Compound; Space group; Theory; Result
ZrTaAlC; P63mc; DFT (r2SCAN); "unit cell volume 125.1 Å³; number of formula units Z 2"
MgMn2NbO6; P1; DFT-PBEsol; "unit cell volume (10 atoms) 106.6 Å³; volume per atom 10.66 Å³"
SrPtP2O7; No. 74; DFT (r2SCAN); conventional cell volume (44 atoms) 603.7 Å³
ZrCrN2; R-3m; MACE-MPA-0 (machine-learned potential); "volume of the unit cell (hexagonal axes) 123.8 Å³; number of formula units Z 3"
CdTiO3; R3c; r2SCAN+D3(BJ); "volume of the unit cell (hexagonal axes) 335.0 Å³; number of formula units Z 6; volume per atom 11.17 Å³"
GaInSb2Te6; No. 44; SevenNet-l3i5 (machine-learned potential); "unit-cell volume 624.9 Å³; number of atoms in the cell 20"
CsLaTe2; No. 59; r2SCAN+rVV10; "unit-cell volume (8 atoms) 341.1 Å³; volume per atom 42.64 Å³"
RbRhTe2; No. 166; DFT (LDA); "cell volume V (hexagonal axes) 335.7 Å³; number of atoms in the cell 12; volume per atom 27.97 Å³"
Ba2Rh2Si3Ge3; C2; DFT (r2SCAN); "volume of the conventional unit cell 406.5 Å³; number of formula units Z 2"
CuInSn; P4/nmm; DFT (LDA); "volume of the unit cell 122.8 Å³; number of formula units Z 2"
ordered MoS0.5Se1.5; No. 1; rev-vdW-DF2; unit cell volume (12 atoms) 247.3 Å³
InGaO3; No. 194; DFT-PBEsol; unit-cell volume (Z = 2) 115.2 Å³